With r²SCAN+rVV10, we obtain for SrO(100) (Fm-3m) on top of KF(100) (Fm-3m) an ideal work of separation of 0.925 J/m², a shortest distance across the interface of 2.59 angstrom and an interface dipole of 0.852 eV.